r2SCAN with HSE06 band edges run on ScAlO3 perovskite in Pnma, Eu on Sc's site finished: emission bandwidth at 300 K for hole capture by a center of charge -1 = 0.59 eV
r2SCAN+rVV10 with HSE06 band edges run on ZrS3 in P21/m, As on S's site, site 2e at 0.03 0.25 0.83 finished: emission bandwidth at 300 K for hole capture by a center of charge -1 = 0.29 eV
r2SCAN with HSE06 band edges run on monoclinic GaBiCa₂O₆ in P2₁/c, point defect V_O, 4e (0.26, 0.7, 0.05) (remark: further charges may be stable) finished: emission bandwidth at 300 K for hole capture by a center of charge +1 = 0.57 eV
r2SCAN with HSE06 band edges run on rhombohedral copper scandium oxide, point defect Mg_Cu finished: emission bandwidth at 300 K for hole capture by a center of charge 0 = 0.42 eV